Calculated properties

| Compound | Symmetry | Functional | Remark | Frequency of the highest optical mode at Γ with LO–TO splitting [1/cm] |
|---|---|---|---|---|
| CGeV₂ | P6₃/mmc | r2SCAN, harmonic | the same as without the splitting, since it is a metal in r²SCAN | 665 |
| delafossite CuInO2 | R-3m | HSE06+D3 | - | 744 |